potassium iridium oxide KIr2O6 [#162] | r²SCAN | NN Ir–O separation 1.93 Å | NN K–O separation 2.75 Å